Computed values

According to r2SCAN+rVV10, Mg2RhSb (magnesium rhodium antimonide) (F-43m, no. 216) has a heat of formation of -0.3 eV atom⁻¹.